Computed values

Compound, Space group, Case, Functional, Remark, Result, experiment
Cu2VNbSi4, "P4mm, no. 99", -, DFT (r2SCAN), -, bulk modulus 171 GPa, -
Ni4Cu5Sn3, P3m1, -, MACE-MPA-0 (machine-learned potential), without LO-TO splitting, highest zone-center phonon 209 cm⁻¹, -
V3LaO9, "P21/m, no. 11", -, r²SCAN with spin–orbit coupling, -, valence spin splitting 0.00 meV; valence spin splitting coefficient α 0.00 eV Å; conduction spin splitting 0.00 meV; conduction spin splitting coefficient α 0.00 eV Å, -
NbCrBa2O6, "P63/mmc, no. 194", temp. 600 K, r²SCAN+U, -, median free path (heat carriers) 34 nm; median speed (heat carriers) 3.2 km/s; median lifetime (heat carriers) 6.9 ps, -
AgY3, "Immm, no. 71", -, DFT (r2SCAN), -, unscreened plasma energy of free electrons 3.07 eV; least unscreened plasma energy over polarisations 2.75 eV; lowest plasmon 11.61 eV; plasmonic quality −ε1/ε2 at 633 nm 0.13; sunlight absorbed by an opaque piece 44 %; daylight through a 10 nm film 31 %, -
P63/mmc La(0001) on Fm-3m NaF(100), -, -, r²SCAN+rVV10, this method failed a lab check: work of separation, work of separation 0.296 J/m², -
SbPO2F6, "P-1, no. 2", -, r²SCAN+rVV10, -, volume 13.6 Å³ per atom, -
AlSb/InAs on InP0.5625Sb0.4375(001), -, -, HSE06 with spin–orbit coupling, -, electron barrier from the first layer into the second -1.47 eV; hole barrier from the first layer into the second 0.105 eV; computed first layer's gap 1.54 eV; computed second layer's gap 0.173 eV, "the interface of AlSb with InAs: conduction band offset = 1.35 eV (AlSb's edge is the higher, 300 K); the interface of InAs with AlSb: valence band offset = 0.11 eV (AlSb's edge is the higher, 300 K)"
Cs3RbZn2F9, P-3m1, -, DFT (r2SCAN), -, site moments (Zn) 0.15 μB, -
Zn17Lu2, "R-3m, no. 166", -, DFT (r2SCAN), -, resistivity times mean free path along worst axis 20.1 ×10⁻¹⁶ Ω m², -
NiZr2P2, "P63/mmc, no. 194", -, DFT (r2SCAN), -, volume 16.1 Å³ per atom, -
TiCaSrO4, "I4mm, no. 107", -, DFT (r2SCAN), without LO-TO splitting, highest zone-center phonon 619 cm⁻¹, -